DFT results

1. LaInSe2 [R-3m]: r2SCAN+rVV10 ab-plane effective electron mass 0.83 m_e, effective mass of electrons along the crystallographic c axis 1.9 m_e
2. NOTi₆ [R3̄]: SevenNet-l3i5 (machine-learned potential) min. optical phonon freq. at Γ (imag. as negative) 118.9 cm⁻¹
3. non-crystalline In₂O₃–ZnO (83.5 mol% In₂O₃, 16.5 mol% ZnO): r2SCAN+rVV10 (remark: a learned potential made the glass; this method failed its lab check; its conductivities tend to be low) AF thermal conductivity at 100 K 0.467 W m-1 K-1, AF thermal conductivity at 150 K 0.616 W m-1 K-1, AF thermal conductivity at 200 K 0.719 W m-1 K-1, AF thermal conductivity at 250 K 0.788 W m-1 K-1, AF thermal conductivity at 400 K 0.891 W m-1 K-1, AF thermal conductivity at 500 K 0.920 W m-1 K-1
4. CrOCl [Pmmn], sheet, 1 layer: r2SCAN+rVV10 energy of cleavage 0.25 J/m²
5. Ni7Pt5 [Pmmm]: r2SCAN per-atom electron population of the occupied Ni(3d) states 8.7, nickel 3d band centre (filled states only, Fermi level at zero) -2.19 eV, per-atom electron population of the occupied Pt(5d) states 9.0, platinum 5d band centre (filled states only, Fermi level at zero) -3.76 eV
6. Co₄Pt [I4/m]: r2SCAN highest ν_NQR(Co) 1.39 MHz
7. AuO₂Pb [P1̄]: GLLB-SC calculated E_g,dir − E_g (GLLB-SC) 0.53 eV
8. Sb₄V₃ [C2/m]: r2SCAN+rVV10 magnetic moment per atom 0.00 μ_B/atom
9. Br₄CsGeK [I4mm]: r2SCAN+rVV10 electron band mass 0.26 m_e
10. In3Al7Sb10 [C222]: r2SCAN+rVV10 E_form -0.22 eV atom⁻¹
11. In₂OY₄(101̄) surface [P2₁/m], In-terminated, with 3 Y beneath: r2SCAN work function Φ 3.69 eV
12. SrFeIrO6 [P312]: r2SCAN+U frequency of the highest phonon mode 722 cm⁻¹, highest long-wavelength LO phonon frequency ω_LO 722 cm⁻¹, DOS-weighted average phonon frequency ω_av 346 cm⁻¹, first-moment Debye temperature 664 K, width of the largest phonon bandgap 24 cm⁻¹, zero-point energy (ZPE) 64.4 meV atom⁻¹
13. CuCoMnO4 [P4122]: HSE06 magnitude of the largest Mn magnetic moment within atomic spheres 2.91 Bohr magnetons, magnitude of the largest Cu magnetic moment within atomic spheres 0.16 Bohr magnetons
14. Y2CoNiGa4 [Amm2]: r2SCAN average Bader volume per Y atom 15.5 Å3, average Bader volume per Co atom 16.1 Å3, average Bader volume per Ni atom 16.1 Å3, average Bader volume per Ga atom 18.5 Å3
15. Ca₂MnO₆V₃ [C2/m]: r2SCAN E(trial's own order) − E(lowest order found, collinear or not) 10.9 meV per magnetic atom, energy gain of noncollinear order at fixed geometry 9.6 meV per magnetic atom, angle between moments on the nearest non-collinearly aligned neighbours 91 °, energy lowering from the most stable collinear to a non-collinear spin structure 3.0 meV per magnetic atom, energy gain of noncoplanar order over the lowest coplanar or collinear state 2.6 meV per magnetic atom, stabilisation of the most favourable collinear or non-collinear magnetic structure with respect to FM 208 meV per magnetic atom
16. half-Heusler NiSbTi: r2SCAN E_form -0.56 eV atom⁻¹